Simulation summary

At the r2SCAN meta-GGA level, Ir2CuSi (Fm-3m) shows an electrons per atom (filled shells, Ir 5d) of 8.2, a band centre from the Fermi level (filled shells, Ir 5d) of -3.54 eV, an electrons per atom (filled shells, Cu 3d) of 9.7, a band centre from the Fermi level (filled shells, Cu 3d) of -2.84 eV, an electrons per atom (filled shells, Si 3p) of 2.8 and a band centre from the Fermi level (filled shells, Si 3p) of -5.63 eV. According to r²SCAN+U, a (111)-oriented surface of double perovskite Ba2NiWO6 has a surface energy of 1.07 J/m². According to r2SCAN meta-GGA, monoclinic Au5Ge2Bi2 (#12) has a field gradient Vzz (Ge) of 8.30 ×10²¹ V/m², a field gradient's asymmetry (Ge) of 0.49, a quadrupole coupling size (Ge) of 39.3 MHz, a highest NQR line (Ge) of 6.43 MHz, a field gradient Vzz (Bi) of -16.3 ×10²¹ V/m² and a field gradient's asymmetry (Bi) of 0.88. According to r2SCAN meta-GGA, tetragonal Sc2Ni3CuSi4 (#115) has a colour CIELAB (L*) of 73, a colour CIELAB (a*) of -1, a colour CIELAB (b*) of -2 and a colour CIELAB (C*) of 3. According to r²SCAN+rVV10, SnSe2 (Fd-3m) (at 600 K) has a lattice thermal conductivity of 2.0 W/(m K), an isotopically pure lattice thermal conductivity of 2.1 W/(m K), a lattice thermal conductivity in 100 nm grains of 1.5 W/(m K), a lattice thermal diffusivity of 1.3 mm²/s, an isochoric heat capacity of 1.54 MJ/(m³ K) and a heat capacity weighted anharmonic linewidth percent of frequency of 3.4. According to r2SCAN meta-GGA, orthorhombic MoTaW4 (#65) has a resistivity at 300 K of 5.1 μΩ cm. At the r²SCAN with spin–orbit coupling level, orthorhombic C8H18BrLiN2O4 (#43) shows a r2SCAN gap with the coupling of 4.80 eV. At the r2SCAN meta-GGA level, KLiO2 (P63/mmc) shows a formation energy of -1.31 eV per atom.